{"formula": "Ti2ON2", "sg": "P1, #1", "xc": "r2SCAN", "electron density of states mass [m_e]": 1.0, "effective density of conduction states at 300 K [per cm³]": 2.6e+19, "distance to the next conduction band [eV]": 0.56, "hole mass [m_e]": 1.4, "hole density of states mass [m_e]": 1.8, "effective density of valence states at 300 K [per cm³]": 6e+19}
{"formula": "K5InBr6", "sg": "C2/m, #12", "xc": "r²SCAN+rVV10", "electron density of states mass [m_e]": 0.96, "effective density of conduction states at 300 K [per cm³]": 2.4e+19, "distance to the next conduction band [eV]": 0.45, "hole mass [m_e]": 5.7, "hole density of states mass [m_e]": 7.5, "effective density of valence states at 300 K [per cm³]": 5.2e+20}
{"formula": "Cs2Bi2Al2O7", "sg": "P-3m1, #164", "xc": "r2SCAN", "electron density of states mass [m_e]": 1.3, "effective density of conduction states at 300 K [per cm³]": 3.6e+19, "distance to the next conduction band [eV]": 1.03, "hole mass [m_e]": 2.5, "hole density of states mass [m_e]": 5.0, "effective density of valence states at 300 K [per cm³]": 2.8e+20}
{"formula": "CoCrO3", "sg": "R-3, #148", "xc": "r²SCAN+U", "electron density of states mass [m_e]": 15, "effective density of conduction states at 300 K [per cm³]": 1.4e+21, "distance to the next conduction band of its spin [eV]": 0.00, "hole mass [m_e]": 5.3, "hole density of states mass [m_e]": 5.2, "effective density of valence states at 300 K [per cm³]": 3e+20}